Simulation summary

Crystal & Space group & Method & Compliances at 0 K (S11 + S12) [1/TPa] & Compliances at 0 K (S13) [1/TPa] & Compliances at 0 K (S33) [1/TPa] \\
\hline
wurtzite indium arsenide & P6$_{3}$mc & r2SCAN+rVV10 & 7.91 & -2.17 & 9.79 \\
A-lanthanum oxide & - & r²SCAN & 4.41 & -2.78 & 11.1 \\